Calculations on Y2Sc3Sn2 [C2/m] with r2SCAN yield an energy above hull of 87 meV/atom, a cohesive energy of 4.40 eV/atom, a states at Fermi level of 0.62 per eV per atom, an unenhanced Sommerfeld coefficient of 10.22 mJ/(mol K²), a density of 4.86 g/cm³ and a formation energy with spin-orbit coupling of -0.567 eV/atom.

With r2SCAN, we obtain for Y2MnPd9 [P4/mmm, tetragonal] an energy above hull of 20 meV/atom, a cohesive energy of 4.72 eV/atom, a states at Fermi level of 0.66 per eV per atom, an unenhanced Sommerfeld coefficient of 18.6 mJ/(mol K²) and a density of 10.03 g/cm³.

With r2SCAN, we obtain for Ag3In5 [P63/mcm, hexagonal] an energy above hull of 109 meV/atom, a cohesive energy of 2.53 eV/atom, a states at Fermi level of 0.30 per eV per atom, an unenhanced Sommerfeld coefficient of 5.68 mJ/(mol K²) and a density of 8.24 g/cm³.

Calculations on Ti6Ir7Al16 [Fm-3m, cubic] with r2SCAN yield an energy above hull of 33 meV/atom, a cohesive energy of 5.51 eV/atom, a states at Fermi level of 0.57 per eV per atom, an unenhanced Sommerfeld coefficient of 39.2 mJ/(mol K²), a density of 7.78 g/cm³ and a formation energy with spin-orbit coupling of -0.832 eV/atom.

With r2SCAN, we obtain for V3Ni4As4 [Pm, monoclinic] an energy above hull of 0.0 meV/atom, a cohesive energy of 4.49 eV/atom, a states at Fermi level of 0.45 per eV per atom, an unenhanced Sommerfeld coefficient of 11.8 mJ/(mol K²) and a density of 7.42 g/cm³.

Calculations on LaAu2Ga [P63/mmc, hexagonal] with r2SCAN yield an energy above hull of 99 meV/atom, a cohesive energy of 4.11 eV/atom, a states at Fermi level of 0.61 per eV per atom, an unenhanced Sommerfeld coefficient of 5.80 mJ/(mol K²), a density of 11.17 g/cm³ and a formation energy with spin-orbit coupling of -0.725 eV/atom.

Calculations on NaNp2F8 [C2/m] with r2SCAN yield an energy above hull of 2 meV/atom, a cohesive energy of 5.45 eV/atom, a states at Fermi level of 0.80 per eV per atom, an unenhanced Sommerfeld coefficient of 20.7 mJ/(mol K²), a density of 7.74 g/cm³ and a formation energy with spin-orbit coupling of -3.901 eV/atom.

With r2SCAN, we obtain for ScPd4Au3 [I4/mmm] an energy above hull of 9 meV/atom, a cohesive energy of 4.35 eV/atom, a states at Fermi level of 0.26 per eV per atom, an unenhanced Sommerfeld coefficient of 4.96 mJ/(mol K²), a density of 13.54 g/cm³ and a formation energy with spin-orbit coupling of -0.514 eV/atom.

With r2SCAN, we obtain for Ca2Rh3Ir2B4 [Fmmm, orthorhombic] an energy above hull of 52 meV/atom, a cohesive energy of 6.09 eV/atom, a states at Fermi level of 0.36 per eV per atom, an unenhanced Sommerfeld coefficient of 9.5 mJ/(mol K²), a density of 8.97 g/cm³ and a formation energy with spin-orbit coupling of -0.670 eV/atom.

With r2SCAN, we obtain for Y4C2F [Imma, orthorhombic] an energy above hull of 39 meV/atom, a cohesive energy of 5.85 eV/atom, a states at Fermi level of 0.40 per eV per atom, an unenhanced Sommerfeld coefficient of 6.58 mJ/(mol K²) and a density of 4.98 g/cm³.

Calculations on CaCuGe [P63/mmc] with r2SCAN yield an energy above hull of 28 meV/atom, a cohesive energy of 3.77 eV/atom, a states at Fermi level of 0.49 per eV per atom, an unenhanced Sommerfeld coefficient of 3.45 mJ/(mol K²) and a density of 4.75 g/cm³.

Calculations on La3CuGa3 [C2/m, monoclinic] with r2SCAN yield an energy above hull of 22 meV/atom, a cohesive energy of 4.05 eV/atom, a states at Fermi level of 0.55 per eV per atom, an unenhanced Sommerfeld coefficient of 9.10 mJ/(mol K²) and a density of 6.46 g/cm³.

Calculations on NbCo4Al5 [P4/mmm, tetragonal] with r2SCAN yield an energy above hull of 16 meV/atom, a cohesive energy of 4.83 eV/atom, a states at Fermi level of 0.32 per eV per atom, an unenhanced Sommerfeld coefficient of 7.6 mJ/(mol K²) and a density of 6.20 g/cm³.

With r2SCAN, we obtain for LaAg3Zn2 [Cmcm, orthorhombic] an energy above hull of 37 meV/atom, a cohesive energy of 2.81 eV/atom, a states at Fermi level of 0.37 per eV per atom, an unenhanced Sommerfeld coefficient of 5.22 mJ/(mol K²) and a density of 8.14 g/cm³.

With r2SCAN, we obtain for AuSn2S [R-3m, rhombohedral] an energy above hull of 102 meV/atom, a cohesive energy of 3.43 eV/atom, a states at Fermi level of 0.39 per eV per atom, an unenhanced Sommerfeld coefficient of 3.68 mJ/(mol K²), a density of 8.46 g/cm³ and a formation energy with spin-orbit coupling of -0.203 eV/atom.

With r2SCAN, we obtain for BaRu2Ga3 [Cmcm, orthorhombic] an energy above hull of 37 meV/atom, a cohesive energy of 4.26 eV/atom, a states at Fermi level of 0.54 per eV per atom, an unenhanced Sommerfeld coefficient of 7.68 mJ/(mol K²) and a density of 7.72 g/cm³.

Calculations on Ag2CuSnTe4 [I-42m, tetragonal] with r2SCAN+rVV10 yield an energy above hull of 33 meV/atom, a cohesive energy of 3.10 eV/atom, a states at Fermi level of 0.48 per eV per atom, an unenhanced Sommerfeld coefficient of 9.12 mJ/(mol K²), a density of 6.22 g/cm³ and a formation energy with spin-orbit coupling of -0.106 eV/atom.

Calculations on Th2Fe2Sn2C [C2/m, monoclinic] with r2SCAN yield an energy above hull of 49 meV/atom, a cohesive energy of 5.41 eV/atom, a states at Fermi level of 0.32 per eV per atom, an unenhanced Sommerfeld coefficient of 5.32 mJ/(mol K²), a density of 9.42 g/cm³ and a formation energy with spin-orbit coupling of -0.362 eV/atom.

Calculations on HfTa3Co2 [Fmm2, orthorhombic] with r2SCAN yield an energy above hull of 69 meV/atom, a cohesive energy of 6.77 eV/atom, a states at Fermi level of 0.83 per eV per atom, an unenhanced Sommerfeld coefficient of 11.82 mJ/(mol K²), a density of 14.73 g/cm³ and a formation energy with spin-orbit coupling of -0.173 eV/atom.

With r2SCAN, we obtain for HfCu12 [I4/mmm] an energy above hull of 65 meV/atom, a cohesive energy of 4.08 eV/atom, a states at Fermi level of 0.37 per eV per atom, an unenhanced Sommerfeld coefficient of 11.4 mJ/(mol K²), a density of 9.68 g/cm³ and a formation energy with spin-orbit coupling of 0.004 eV/atom.

With r2SCAN, we obtain for V5NiRu6 [Immm] an energy above hull of 30 meV/atom, a cohesive energy of 5.75 eV/atom, a states at Fermi level of 0.81 per eV per atom, an unenhanced Sommerfeld coefficient of 22.8 mJ/(mol K²) and a density of 9.67 g/cm³.

Calculations on Sr3CaFe4O12 [Amm2, orthorhombic] with r2SCAN+U yield an energy above hull of 12 meV/atom, a states at Fermi level of 0.12 per eV per atom, an unenhanced Sommerfeld coefficient of 5.4 mJ/(mol K²) and a density of 5.30 g/cm³.

With r2SCAN, we obtain for Sc3AgGa2 [P4/mmm, tetragonal] an energy above hull of 46 meV/atom, a cohesive energy of 3.96 eV/atom, a states at Fermi level of 0.70 per eV per atom, an unenhanced Sommerfeld coefficient of 9.96 mJ/(mol K²) and a density of 5.54 g/cm³.

With r2SCAN, we obtain for Hf4CN3 [R-3m, rhombohedral] an energy above hull of 23 meV/atom, a cohesive energy of 7.65 eV/atom, a states at Fermi level of 0.26 per eV per atom, an unenhanced Sommerfeld coefficient of 4.96 mJ/(mol K²), a density of 13.48 g/cm³ and a formation energy with spin-orbit coupling of -1.715 eV/atom.

With r2SCAN, we obtain for WCrIr2 [Pmm2, orthorhombic] an energy above hull of 0.0 meV/atom, a cohesive energy of 6.71 eV/atom, a states at Fermi level of 0.49 per eV per atom, an unenhanced Sommerfeld coefficient of 4.60 mJ/(mol K²), a density of 18.01 g/cm³ and a formation energy with spin-orbit coupling of -0.288 eV/atom.

With r2SCAN, we obtain for LaNiRhGaSn [P4/nmm, tetragonal] an energy above hull of 41 meV/atom, a cohesive energy of 4.72 eV/atom, a states at Fermi level of 0.67 per eV per atom, an unenhanced Sommerfeld coefficient of 7.90 mJ/(mol K²), a density of 8.33 g/cm³ and a formation energy with spin-orbit coupling of -0.700 eV/atom.

With r2SCAN, we obtain for KNiUS4 [P21/m, monoclinic] an energy above hull of 82 meV/atom, a cohesive energy of 4.49 eV/atom, a states at Fermi level of 0.20 per eV per atom, an unenhanced Sommerfeld coefficient of 3.29 mJ/(mol K²), a density of 4.82 g/cm³ and a formation energy with spin-orbit coupling of -1.241 eV/atom.

Calculations on BaCa3Al8 [P3m1] with r2SCAN yield an energy above hull of 59 meV/atom, a cohesive energy of 3.37 eV/atom, a states at Fermi level of 0.46 per eV per atom, an unenhanced Sommerfeld coefficient of 13.1 mJ/(mol K²) and a density of 2.92 g/cm³.

With r2SCAN, we obtain for MgPd5Bi [P4/mmm, tetragonal] an energy above hull of 10 meV/atom, a cohesive energy of 3.89 eV/atom, a states at Fermi level of 0.35 per eV per atom, an unenhanced Sommerfeld coefficient of 5.81 mJ/(mol K²), a density of 10.41 g/cm³ and a formation energy with spin-orbit coupling of -0.366 eV/atom.

With r2SCAN, we obtain for Pd2Pt3Sn2 [C2/m, monoclinic] an energy above hull of 71 meV/atom, a cohesive energy of 4.95 eV/atom, a states at Fermi level of 0.41 per eV per atom, an unenhanced Sommerfeld coefficient of 6.86 mJ/(mol K²), a density of 13.98 g/cm³ and a formation energy with spin-orbit coupling of -0.377 eV/atom.

Calculations on NbNi9Cu2 [P4/mmm, tetragonal] with r2SCAN yield an energy above hull of 40 meV/atom, a cohesive energy of 4.73 eV/atom, a states at Fermi level of 0.73 per eV per atom, an unenhanced Sommerfeld coefficient of 20.6 mJ/(mol K²) and a density of 9.28 g/cm³.

Calculations on LaAg2Sn [P63/mmc] with r2SCAN yield an energy above hull of 107 meV/atom, a cohesive energy of 3.67 eV/atom, a states at Fermi level of 0.81 per eV per atom, an unenhanced Sommerfeld coefficient of 7.60 mJ/(mol K²), a density of 8.13 g/cm³ and a formation energy with spin-orbit coupling of -0.437 eV/atom.